Computed values

r²SCAN gives Sc₅MgCu₄ (space group P4/m) a conventional cell volume (10 atoms) of 185.3 Å³.
r²SCAN gives Ca₃Al₂Si₂ (space group Immm) a unit-cell volume of 342.7 Å³ and a number of formula units Z of 2.
r²SCAN gives Ca3ZrZn4 (space group P4/mmm) a conventional cell volume (8 atoms) of 179.6 Å³ and a volume per atom of 22.45 Å³.
MACE-MPA-0 (machine-learned potential) gives NbVPd₂ (space group P4/mmm) a unit-cell volume of 61.52 Å³ and a number of atoms in the cell of 4.
r²SCAN gives Ge4SSeTe2 (space group R-3m) a volume of the unit cell (hexagonal axes) of 568.1 Å³ and a number of atoms in the cell of 24.
WC gives Ta₂V₂CN (space group P3m1) a volume of the unit cell (6 atoms) of 72.40 Å³.
optPBE-vdW predicts that Au₂HgGeS₄ (space group I4̄2m) has a unit-cell volume of 383.3 Å³, a number of atoms in the cell of 16 and a volume per atom of 23.96 Å³.
r²SCAN gives NiCuAl4 (space group P4/mmm) a volume of the conventional unit cell of 92.10 Å³ and a number of formula units Z of 1.
GGA-PBEsol gives TaSi₂C₃ (space group I4̄m2) a cell volume V (12 atoms) of 138.9 Å³.
GGA-PBEsol predicts that Mg5S3Se2 (space group R3m) has a cell volume (hexagonal axes) of 717.7 Å³, a number of formula units Z of 3 and a volume per atom of 23.92 Å³.
MACE-MPA-0 (machine-learned potential) gives Ag₂TiSe₃ (space group Imm2) a cell volume (Z = 2) of 327.5 Å³ and a volume per atom of 27.29 Å³.
GFN1-xTB (tight binding) gives Si₄Ge₃C (space group P4̄3m) a cell volume V (Z = 1) of 155.9 Å³.
r²SCAN gives Be₂InF₇ (space group C2/m) a volume of the unit cell (40 atoms) of 653.2 Å³.
SOGGA gives Ta₂Pd (space group I4/mcm) a conventional cell volume of 202.5 Å³ and a number of formula units Z of 4.
PET-OMat-S (machine-learned potential) predicts that CoIr (space group P4/mmm) has a unit cell volume (2 atoms) of 25.23 Å³.
r²SCAN gives TiPtSi (space group Pnma) a volume of the conventional unit cell of 177.3 Å³ and a number of atoms in the cell of 12.
rMS-RPBEl predicts that La₂InAl (space group Fm3̄m) has a unit-cell volume of 468.6 Å³ and a number of formula units Z of 4.
MACE-MPA-0 (machine-learned potential) predicts that LuNiAl₂ (space group Cmcm) has a cell volume of 270.5 Å³ and a number of formula units Z of 4.
GGA-PBEsol predicts that Mg₂AgZn₃ (space group R3̄m) has a unit-cell volume (hexagonal axes, 18 atoms) of 295.9 Å³.
SevenNet-l3i5 (machine-learned potential) predicts that Hf₂MoWO₁₀ (space group Cm) has a unit cell volume of 400.4 Å³, a number of formula units Z of 2 and a volume per atom of 14.30 Å³.
PET-OMat-S (machine-learned potential) gives B19 MoRh a unit cell volume of 58.94 Å³ and a number of formula units Z of 2.
PET-OMAD-S (machine-learned potential) predicts that Sn₈CSi (space group I4̄) has a volume of the conventional unit cell (Z = 2) of 567.4 Å³.
LDA gives Mg₃Cd₂ZnSe₆ (space group P4̄m2) a unit cell volume (Z = 1) of 309.3 Å³.
LDA gives MgZnO₂ (space group Imma) a cell volume V of 295.3 Å³ and a number of atoms in the cell of 32.
r²SCAN gives TiMo₃N₃ (space group Pm3̄m) a unit cell volume (7 atoms) of 75.46 Å³.
r²SCAN predicts that Ca₂Ag (space group I4/mmm) has a conventional cell volume (Z = 2) of 185.3 Å³.
r²SCAN+rVV10 gives barium hexafluorosilicate (space group R3̄m) a conventional cell volume (hexagonal axes, Z = 3) of 307.2 Å³ and a volume per atom of 12.80 Å³.
r²SCAN predicts that Sr₂PtGe₂ (space group C2/m) has a volume of the unit cell (20 atoms) of 516.4 Å³ and a volume per atom of 25.82 Å³.
r²SCAN gives tungsten trioxide (space group P31m) a unit cell volume (12 atoms) of 181.7 Å³.
MEAM (force field) gives MnFeNi₂ (space group P4/mmm) (remark: doubtful: it relaxed to a cell whose proportions differ from the given one's by over 8%) a cell volume V of 46.37 Å³ and a number of formula units Z of 1.
GGA-PBEsol predicts that Pd2CuSn (space group P-6m2) has a cell volume V (Z = 1) of 70.47 Å³ and a volume per atom of 17.62 Å³.
r²SCAN+SOC predicts that AuInTe₂ (space group P1) has a conventional cell volume (Z = 2) of 260.3 Å³.